DFT results

According to EAM (force field), tetragonal Al2 Cu5 Ti3 [P4/mmm] has an elastic constant C44 of 62.93 GPa and a Poisson's ratio (Hill average) of 0.337. According to PBEsol+D3, SrSbH [R3m] has an elastic constant C44 of 27.09 GPa, a Poisson's ratio (Hill average) of 0.270, a longitudinal speed of sound in a polycrystal of 3.469 km/s, a transverse speed of sound in a polycrystal of 1.946 km/s and an elastic Debye temperature of 221.5 K. According to MACE-MPA-0 (machine-learned potential), tetragonal Au8 Cr1 [I4/mmm] has an elastic constant C44 of 33.70 GPa, a Poisson's ratio (Hill average) of 0.415, a longitudinal speed of sound in a polycrystal of 3.158 km/s, a transverse speed of sound in a polycrystal of 1.202 km/s and an elastic Debye temperature of 155.2 K. According to MACE-MPA-0 (machine-learned potential), rhombohedral Cu1 Ga1 La1 Ni1 [R3m] has an elastic constant C44 of 22.54 GPa, a Poisson's ratio (Hill average) of 0.327, a longitudinal speed of sound in a polycrystal of 3.933 km/s, a transverse speed of sound in a polycrystal of 1.993 km/s and an elastic Debye temperature of 248.7 K. According to PET-OMat-S (machine-learned potential), tetragonal Co3 Nb1 [I4/mmm] has an elastic constant C44 of 124.9 GPa, a Poisson's ratio (Hill average) of 0.285, a longitudinal speed of sound in a polycrystal of 5.958 km/s, a transverse speed of sound in a polycrystal of 3.265 km/s and an elastic Debye temperature of 469.3 K. At the PET-OMat-S (machine-learned potential) level, trigonal Co1 Nb2 Ru7 [P3m1] shows an elastic constant C44 of 78.26 GPa, a Poisson's ratio (Hill average) of 0.316, a longitudinal speed of sound in a polycrystal of 5.833 km/s, a transverse speed of sound in a polycrystal of 3.026 km/s and an elastic Debye temperature of 414.6 K. At the SevenNet-l3i5 (machine-learned potential) level, rhombohedral Ge2 Si2 Sn1 [R3m] shows an elastic constant C44 of 27.12 GPa, a Poisson's ratio (Hill average) of 0.290, a Vickers hardness (empirical estimate) of 4.379 GPa, a longitudinal speed of sound in a polycrystal of 4.742 km/s, a transverse speed of sound in a polycrystal of 2.581 km/s and an elastic Debye temperature of 295.4 K. At the EAM (force field) level, tetragonal Co1 Cu1 Ni2 Pt4 [P4mm] shows an elastic constant C44 of 88.35 GPa, a Poisson's ratio (Hill average) of 0.375, a longitudinal speed of sound in a polycrystal of 4.190 km/s, a transverse speed of sound in a polycrystal of 1.873 km/s and an elastic Debye temperature of 269.4 K. According to SevenNet-0 (machine-learned potential), trigonal Cs3 F1 I2 [P-3m1] (remark: doubtful: it relaxed to a cell whose proportions differ from the given one's by over 8%) has an elastic constant C44 of 6.58 GPa and a Poisson's ratio (Hill average) of 0.351. According to DFT-HSE06, hexagonal As2 Cd1 Fr2 Zn1 [P-6m2] (1 + 1 superlattice) has an elastic constant C44 of 10.72 GPa, a Poisson's ratio (Hill average) of 0.252, a longitudinal speed of sound in a polycrystal of 2.839 km/s, a transverse speed of sound in a polycrystal of 1.635 km/s and an elastic Debye temperature of 165.9 K. According to DFT-PBEsol, YAgS2 [P3m1] has an elastic constant C44 of 9.49 GPa, a Poisson's ratio (Hill average) of 0.378, a longitudinal speed of sound in a polycrystal of 4.499 km/s, a transverse speed of sound in a polycrystal of 1.991 km/s and an elastic Debye temperature of 237.7 K. According to DFT-PBEsol, cubic In1 Ir1 Mg1 Ti1 [F-43m] has an elastic constant C44 of 80.42 GPa, a Poisson's ratio (Hill average) of 0.366, a longitudinal speed of sound in a polycrystal of 4.619 km/s, a transverse speed of sound in a polycrystal of 2.123 km/s and an elastic Debye temperature of 280.8 K.